Computed values

monoclinic HfPt2SSe5 in Cm
functional: r²SCAN+D3(BJ)
unit-cell volume (18 atoms): 402.3 Å³
volume per atom: 22.35 Å³

orthorhombic FeNi3 in Pmmm
functional: PET-OMat-S (machine-learned potential)
unit-cell volume (Z = 1): 43.97 Å³
volume per atom: 10.99 Å³

Ca3Fe3N5 in P-1
functional: r²SCAN
unit-cell volume (Z = 2): 292.2 Å³
volume per atom: 13.28 Å³

orthorhombic Ag2CuAl3 in Cmmm
functional: HSE
unit-cell volume (12 atoms): 189.0 Å³

orthorhombic diiron trisulfide in Cmc21
functional: r²SCAN+rVV10
unit-cell volume: 413.2 Å³
number of atoms in the cell: 20
volume per atom: 20.66 Å³

triclinic W2Mo8AlNi in P-1
functional: r²SCAN
unit-cell volume: 182.9 Å³
number of atoms in the cell: 12

tetragonal MgNi2O4 in I41/a
functional: r²SCAN+U
unit-cell volume (Z = 4): 277.8 Å³

monoclinic Cs2(H3PO4)(SeO4) in P21/c
functional: r²SCAN
unit-cell volume (60 atoms): 984.0 Å³

orthorhombic Cr3Pt13 in Amm2
functional: r²SCAN
remark: not the ground state
unit-cell volume: 479.8 Å³
number of formula units Z: 2

orthorhombic B4PAsSb2 in Amm2
functional: vdW-DF3-opt2
unit-cell volume: 245.1 Å³
number of formula units Z: 2

tetragonal NdMnGeH in P4/nmm
functional: r²SCAN
unit-cell volume (Z = 2): 133.6 Å³

double perovskite Ba2ScNbO6
functional: PBE+D3(BJ)
unit-cell volume (40 atoms): 558.0 Å³

orthorhombic SrSnC in Cmcm
functional: r²SCAN
unit-cell volume: 1204 Å³
number of atoms in the cell: 48

hexagonal Sc2Ni in P-62m
functional: r²SCAN
unit-cell volume: 169.0 Å³
number of formula units Z: 3

tetragonal TiIr2Al in P4/mmm
functional: RPBE
unit-cell volume (4 atoms): 59.10 Å³
volume per atom: 14.78 Å³

tetragonal Hf4ZrBN4 in I4/m
functional: revTPSS
unit-cell volume: 240.3 Å³
number of formula units Z: 2

orthorhombic Ge3Se4 in P212121
functional: r²SCAN+rVV10
unit-cell volume: 750.7 Å³
number of atoms in the cell: 28
volume per atom: 26.81 Å³

orthorhombic Ge2Te in Cmcm
functional: r²SCAN+D4
unit-cell volume: 336.2 Å³
number of atoms in the cell: 12

monoclinic MgHf2N in C2/m
functional: r²SCAN
unit-cell volume: 137.4 Å³
number of atoms in the cell: 8

orthorhombic W3MoNi4Pd4 in Pmmm
functional: r²SCAN
unit-cell volume: 162.2 Å³
number of formula units Z: 1
volume per atom: 13.52 Å³

orthorhombic Ca2MgBi2 in Cmc21
functional: r²SCAN+rVV10
unit-cell volume: 620.0 Å³
number of atoms in the cell: 20

monoclinic CaPb2Br5Cl in Cm
functional: r²SCAN+rVV10
unit-cell volume: 580.8 Å³
number of formula units Z: 2

tetragonal BaYMn4P4 in P4/mmm
functional: SevenNet-l3i5 (machine-learned potential)
unit-cell volume: 165.1 Å³
number of atoms in the cell: 10

cubic Na2PtH6 in Fm-3m
functional: r²SCAN
unit-cell volume (36 atoms): 380.8 Å³